DFT results

## AgSbSe (Pnma)
r2SCAN results
modulus of elasticity in shear: 11 GPa
Young's modulus (Y): 30 GPa

## C₁₄H₃₀N₈O₄Pt (P1̄)
r2SCAN+rVV10 results
modulus of elasticity in shear: 8.2 GPa
Young's modulus (Y): 21.3 GPa
Poisson's ratio: 0.30
density ρ: 2.10 g/cm3
K: 17.0 GPa
elastic anisotropy (universal index): 3.8

## CuZnTe₂ (I4̄2d)
r2SCAN+rVV10 results
modulus of elasticity in shear: 11 GPa
Young's modulus (Y): 32 GPa

## Ni₆Ga₂B (Fm3̄m)
r2SCAN results
modulus of elasticity in shear: 58.1 GPa
Young's modulus (Y): 159 GPa
Poisson's ratio: 0.37
density ρ: 8.64 g/cm3
K: 202 GPa
elastic anisotropy (universal index): 0.00

## ZrAgAu (Imm2)
r2SCAN results
modulus of elasticity in shear: 40.1 GPa
Young's modulus (Y): 110 GPa
Poisson's ratio: 0.37
density ρ: 11.7 g/cm3
K: 133 GPa
elastic anisotropy (universal index): 5.7

## K2Zn(SeO4)2·6H2O (P21/c)
r2SCAN results
modulus of elasticity in shear: 11.1 GPa
Young's modulus (Y): 29.4 GPa
Poisson's ratio: 0.32
density ρ: 2.61 g/cm3
K: 26.7 GPa
elastic anisotropy (universal index): 0.47

## Gd₅Sc₃O₁₂ (R3̄)
r2SCAN results
modulus of elasticity in shear: 64 GPa
Young's modulus (Y): 168 GPa

## BaSn₆Bi₂ (C2/m)
r2SCAN+rVV10 results
modulus of elasticity in shear: 15.5 GPa
Young's modulus (Y): 40.4 GPa
Poisson's ratio: 0.30
density ρ: 7.44 g/cm3
K: 33.5 GPa
elastic anisotropy (universal index): 1.5

## KYHP₃O₁₀ (P1̄)
r2SCAN results
modulus of elasticity in shear: 28.5 GPa
Young's modulus (Y): 70.7 GPa
Poisson's ratio: 0.24
density ρ: 3.08 g/cm3
K: 41.7 GPa
elastic anisotropy (universal index): 0.90

## Sc₃CoGa₃Ge₂ (P6̄2m)
r2SCAN results
modulus of elasticity in shear: 77.0 GPa
Young's modulus (Y): 186 GPa
Poisson's ratio: 0.21
density ρ: 6.08 g/cm3
K: 107 GPa
elastic anisotropy (universal index): 0.16

## MnFeZn6 (P4/mmm)
r2SCAN results
modulus of elasticity in shear: 51.5 GPa
Young's modulus (Y): 133 GPa
Poisson's ratio: 0.29
density ρ: 7.77 g/cm3
K: 107 GPa
elastic anisotropy (universal index): 1.5

## YOF (Pnma)
r2SCAN results
modulus of elasticity in shear: 74.8 GPa
Young's modulus (Y): 192 GPa
Poisson's ratio: 0.29
density ρ: 5.26 g/cm3
K: 151 GPa
elastic anisotropy (universal index): 0.49
experiment: YOF (rhombohedral, R-3m): density = 5.23 g/cm³ (powder, X-ray density, X-ray diffraction)

## TiPd3In2 (P4/mmm)
r2SCAN results
modulus of elasticity in shear: 44.9 GPa
Young's modulus (Y): 122 GPa
Poisson's ratio: 0.36
density ρ: 9.77 g/cm3
K: 142 GPa
elastic anisotropy (universal index): 1.2

## LiGdMo₂O₈ (P2/c)
r2SCAN results
modulus of elasticity in shear: 34 GPa
Young's modulus (Y): 91 GPa

## SrCa2LaRh (P4/mmm)
r2SCAN results
modulus of elasticity in shear: 16.3 GPa
Young's modulus (Y): 41.6 GPa
Poisson's ratio: 0.28
density ρ: 3.67 g/cm3
K: 29.8 GPa
elastic anisotropy (universal index): 0.41

## Sr₂Pd₃P₃ (Immm)
r2SCAN results
modulus of elasticity in shear: 48.5 GPa
Young's modulus (Y): 125 GPa
Poisson's ratio: 0.29
density ρ: 6.37 g/cm3
K: 98.4 GPa
elastic anisotropy (universal index): 0.09

## Hg8Cd3MnTe12 (P1)
r2SCAN+rVV10 results
modulus of elasticity in shear: 13 GPa
Young's modulus (Y): 36 GPa

## YSc2In3Te6 (C2/m)
r2SCAN+rVV10 results
modulus of elasticity in shear: 23.4 GPa
Young's modulus (Y): 57.4 GPa
Poisson's ratio: 0.23
density ρ: 5.73 g/cm3
K: 35.3 GPa
elastic anisotropy (universal index): 1.4

## Fe5RhAl6 (Cmmm)
r2SCAN results
modulus of elasticity in shear: 89.8 GPa
Young's modulus (Y): 224 GPa
Poisson's ratio: 0.25
density ρ: 5.94 g/cm3
K: 147 GPa
elastic anisotropy (universal index): 0.45

## Sr₃Ru₂O₇ (Ccce)
r2SCAN results
modulus of elasticity in shear: 60 GPa

## Hg₄Ti₆Ta₄O₂₅ (C2)
r2SCAN+U results
modulus of elasticity in shear: 45 GPa
Young's modulus (Y): 117 GPa

## Ti₆SnN (R3̄m)
r2SCAN results
modulus of elasticity in shear: 79.6 GPa
Young's modulus (Y): 201 GPa
Poisson's ratio: 0.26
density ρ: 5.42 g/cm3
K: 141 GPa
elastic anisotropy (universal index): 0.05

## BaTm2O4 (Pnma)
r2SCAN results
modulus of elasticity in shear: 70.6 GPa
Young's modulus (Y): 181 GPa
Poisson's ratio: 0.28
density ρ: 8.58 g/cm3
K: 135 GPa
elastic anisotropy (universal index): 0.11

## Zr3Sn (I-4)
r2SCAN results
modulus of elasticity in shear: 38 GPa
Young's modulus (Y): 102 GPa

## Ca₃Ag (Cmcm)
r2SCAN results
modulus of elasticity in shear: 8.5 GPa
Young's modulus (Y): 22.8 GPa
Poisson's ratio: 0.34
density ρ: 2.76 g/cm3
K: 23.7 GPa
elastic anisotropy (universal index): 1.7

## Ca₂AgO₂(AsO₄) (Cmc2₁)
r2SCAN results
modulus of elasticity in shear: 21.2 GPa
Young's modulus (Y): 56.0 GPa
Poisson's ratio: 0.32
density ρ: 4.11 g/cm3
K: 38.7 GPa
elastic anisotropy (universal index): 7.1

## BiTaS₄ (C2/m)
r2SCAN+rVV10 results
modulus of elasticity in shear: 24.8 GPa
Young's modulus (Y): 60.4 GPa
Poisson's ratio: 0.22
density ρ: 6.09 g/cm3
K: 26.7 GPa
elastic anisotropy (universal index): 5.0

## V₂O₃ (Fddd)
r2SCAN results
modulus of elasticity in shear: 97 GPa
Young's modulus (Y): 238 GPa
experiment: V2O3 (α-Al2O3 type (trigonal), R-3c): shear modulus = 80.18 GPa (single crystal, 273 K, Hill average, ultrasonic pulse)

## Mg₂MnPd₅ (Pbam)
r2SCAN results
modulus of elasticity in shear: 41 GPa
Young's modulus (Y): 111 GPa

## Ba₆Ag₅ (Immm)
r2SCAN results
modulus of elasticity in shear: 10.0 GPa
Young's modulus (Y): 26.1 GPa
Poisson's ratio: 0.30
density ρ: 5.56 g/cm3
K: 21.7 GPa
elastic anisotropy (universal index): 0.25

## Tm₂Co₂Al (Immm)
r2SCAN results
modulus of elasticity in shear: 36.5 GPa
Young's modulus (Y): 96.7 GPa
Poisson's ratio: 0.33
density ρ: 9.00 g/cm3
K: 90.8 GPa
elastic anisotropy (universal index): 0.55

## CsRbGa₂As₂O₇ (Imm2)
r2SCAN results
modulus of elasticity in shear: 17.4 GPa
Young's modulus (Y): 47.0 GPa
Poisson's ratio: 0.35
density ρ: 4.16 g/cm3
K: 48.7 GPa
elastic anisotropy (universal index): 1.7